{"formula": "MgNb2O4", "sg": "R3m", "xc": "r²SCAN+rVV10", "magnetic moment [μB per formula unit]": 0.00}
{"formula": "ScIr4In4", "sg": "P-3m1, #164", "xc": "DFT (r2SCAN)", "magnetic moment [μB per formula unit]": 0.00}
{"formula": "Ca4GeSe5", "sg": "P21/m, #11", "xc": "DFT (r2SCAN)", "magnetic moment [μB per formula unit]": 0.00}
{"formula": "Ce2VO2Se2", "sg": "C2/m", "xc": "DFT (r2SCAN)", "magnetic moment [μB per formula unit]": 5.00}
{"formula": "Co9P", "sg": "C2/m, #12", "xc": "DFT (r2SCAN)", "magnetic moment [μB per formula unit]": 14.79}
{"formula": "Cu3MgFe2O8", "sg": "R-3m, #166", "xc": "r²SCAN+U", "magnetic moment [μB per formula unit]": 5.00}
{"formula": "CuAlF5", "sg": "Immm, #71", "xc": "vdW-DF2", "remark": "other calculations of this phase find no net moment", "magnetic moment [μB per formula unit]": 1.00}
{"formula": "MgMnH6", "sg": "P312, #149", "xc": "hybrid DFT (HSE06)", "remark": "not the ground state", "magnetic moment [μB per formula unit]": 3.00}
{"formula": "LiMgCl3", "sg": "P-31m, #162", "xc": "r²SCAN+rVV10", "magnetic moment [μB per formula unit]": 0.00}
{"formula": "TaVSe5", "sg": "I4mm, #107", "xc": "DFT (PBEsol)", "magnetic moment [μB per formula unit]": 0.10}
{"formula": "Zn3NiO4", "sg": "Cmmm, #65", "xc": "hybrid DFT (HSE06)", "remark": "not the ground state", "magnetic moment [μB per formula unit]": 2.0}
{"formula": "Al2WO6", "sg": "P42/mnm, #136", "xc": "r²SCAN+rVV10", "magnetic moment [μB per formula unit]": 0.00}
{"formula": "Mn2Rh4GaSb", "sg": "P4/mmm, #123", "xc": "DFT (r2SCAN)", "magnetic moment [μB per formula unit]": 10.05}
{"formula": "Sr2MnFeO6", "sg": "P4/mmm", "xc": "revPBE", "remark": "other calculations of this phase find no net moment", "magnetic moment [μB per formula unit]": 6.64}
{"formula": "EuZrS3", "sg": "Pnma", "xc": "DFT (r2SCAN)", "magnetic moment [μB per formula unit]": 0.00}
{"formula": "Cu2Sb-type MnAlGe", "xc": "DFT (r2SCAN)", "magnetic moment [μB per formula unit]": 2.39}
{"formula": "FeNi7", "sg": "C2/m, #12", "xc": "DFT (PBE)", "remark": "another spin order may be lower", "magnetic moment [μB per formula unit]": 7.15}
{"formula": "CdO", "sg": "F-43m", "xc": "r²SCAN+rVV10", "magnetic moment [μB per formula unit]": 0.00}
{"formula": "Cu24Ge7Sb", "sg": "Imm2", "xc": "DFT (r2SCAN)", "magnetic moment [μB per formula unit]": 0.00}
{"formula": "CsCrF6", "sg": "R-3m, #166", "xc": "r²SCAN+U", "magnetic moment [μB per formula unit]": 1.00}
{"formula": "SrV2MoO8", "sg": "C2/m, #12", "xc": "DFT (PBEsol)", "remark": "another spin order may be lower", "magnetic moment [μB per formula unit]": 1.84}
{"formula": "V2MnSi6", "sg": "C222", "xc": "OFR2", "magnetic moment [μB per formula unit]": 0.88}
{"formula": "rhombohedral NdOF", "xc": "DFT (PBE)", "remark": "4f moments left out", "magnetic moment [μB per formula unit]": 0.00}
{"formula": "Na2CoSnSe4", "sg": "I-4, #82", "xc": "hybrid DFT (HSE06)", "magnetic moment [μB per formula unit]": 0.00}